DFT results

Within r²SCAN+U, TiSnO4 (space group Pmma) is found to have a shear elastic modulus of 54.2 GPa and a Young's modulus of elasticity of 148 GPa.